According to SevenNet-l3i5+D3(BJ) (machine-learned potential), Hf₃GeO₈ (space group I4̄2m) has a volume of the unit cell of 259.6 Å³ and a number of atoms in the cell of 24. At the LDA level, TiTa₂Si₆ (space group C222) shows a volume of the unit cell (Z = 2) of 251.4 Å³ and a volume per atom of 13.97 Å³. At the r2SCAN level, Cu₃MnSe₂S₂ (space group Cmm2) shows a volume of the unit cell (Z = 2) of 333.4 Å³. According to r2SCAN, CdIrRhAl (space group F-43m) has a volume of the unit cell (Z = 4) of 239.6 Å³. According to PET-MAD-S 1.6 (machine-learned potential), ordered Li₄Si₀.₅Ge₀.₅O₄ (space group Amm2) has a volume of the unit cell (36 atoms) of 330.6 Å³. According to r2SCAN, TiCo₃Ni₂ (space group Amm2) (remark: doubtful) has a volume of the unit cell of 137.0 Å³ and a number of atoms in the cell of 12. According to PBE, hexagonal-diamond Ge (space group P6₃/mmc) has a volume of the unit cell of 95.76 Å³ and a number of atoms in the cell of 4. At the GFN1-xTB (tight binding) level, Be3CdTe4 (space group P-43m) shows a volume of the unit cell of 192.0 Å³ and a number of atoms in the cell of 8. At the LDA level, CuPt-ordered GaAlAs₂ shows a volume of the unit cell (hexagonal axes) of 268.3 Å³ and a number of formula units Z of 3. According to r2SCAN+rVV10, Na₂AuSb (space group Cmcm) has a volume of the unit cell of 401.9 Å³ and a number of formula units Z of 4. According to SCAN+rVV10, BaSb₄O₆ (space group P4/mmm) has a volume of the unit cell (11 atoms) of 173.4 Å³. According to r2SCAN+rVV10, SrCdAlF7 (space group Pnma) has a volume of the unit cell of 529.6 Å³ and a number of atoms in the cell of 40. According to rev-vdW-DF2, Sc2C (space group P-3m1) has a volume of the unit cell (3 atoms) of 53.10 Å³. At the r2SCAN level, rock-salt CsF shows a volume of the unit cell (8 atoms) of 217.3 Å³. At the PBEsol level, α-GeTe (space group R3m) shows a volume of the unit cell (hexagonal axes) of 157.4 Å³, a number of formula units Z of 3 and a volume per atom of 26.24 Å³. At the r2SCAN+U level, Cu₂ZrGeO₆ (space group C2/m) shows a volume of the unit cell (Z = 4) of 498.0 Å³.